DFT results

At the vdW-DF-cx level, Sr$_{2}$AuSb [Fm-3m, #225] shows a unit cell volume (Z = 4) of 470.7 Å³.